First-principles data

Calculations on Cl substituting for O (5-fold site) in Ba2CuWO6 in I4/mmm (1 in 24) with r²SCAN yield a ΔE_sub of 1.82 eV. With r²SCAN, we obtain for Y2O2Se in P-3m1 a V_zz at the Y nucleus of -0.063 ×10²¹ V/m², a (V_xx − V_yy)/V_zz at the Y site of 0.00, a V_zz at the O nucleus of -1.88 ×10²¹ V/m², a (V_xx − V_yy)/V_zz at the O site of 0.00, an absolute value of the nuclear quadrupole coupling constant of oxygen of 1.17 MHz and a maximum oxygen nuclear quadrupole resonance (NQR) frequency of 0.350 MHz. Calculations on Fe2RhSn in F-43m with r²SCAN yield a net magnetization of 1.15 T and a degree of spin polarisation at the Fermi energy of -35 %. Calculations on a neutral calcium-site vacancy in Ca2Pt3Cu in R-3m (24-atom cell, from the pure elements) with HSE (remark: doubtful: it includes the strain energy of another functional's geometry) yield a ΔE_f of 2.04 eV. Calculations on VCuAl2 in P4/mmm with HSE yield a frequency of the lowest Γ-point optical mode (negative values denote imaginary frequencies) of 185.1 cm^-1. With GGA-PBEsol, we obtain for ordered In0.5Ga0.5Sb0.75As0.25 in P3m1 a formation energy from the elements of -0.06 eV/atom. Calculations on Hf2Cd in I4/mmm with r²SCAN yield a bulk modulus K of 94 GPa. With HSE, we obtain for antisite silicon on the titanium sublattice in sphene (CaTiSiO5) in C2/c an E(0/+1) - E_VBM of 1.09 eV and an E_CBM - E(0/+1) of 3.59 eV. With HISS, we obtain for a neutral nitrogen-site vacancy in Zr3N in R-3c (32-atom cell) a DOS within ~0.4 eV of E_F of 0.522 states/eV per atom. With r2SCAN+rVV10, we obtain for C5H7Br3N2 in P21/c an electron density-of-states effective mass of 5.6 m_0, an effective density of states in the conduction band at 300 K of 3.3e+20 per cm³, a CB1–CB2 separation of 0.00 eV, an effective mass of holes of 14 m_0, a hole density-of-states effective mass of 13 m_0 and a N_V (300 K) of 1.1e+21 per cm³. With r²SCAN, we obtain for HP-Bi2O3 in P31c an electron effective mass m* of 0.33 m_0. With r2SCAN + spin-orbit coupling, we obtain for K8H3Br4Cl in R-3m a valence-band spin-splitting energy of 0.00 meV, a VB spin-splitting coefficient α of 0.00 eV Å, a conduction-electron spin splitting of 0.00 meV and a spin-splitting coefficient α for conduction electrons of 0.00 eV Å.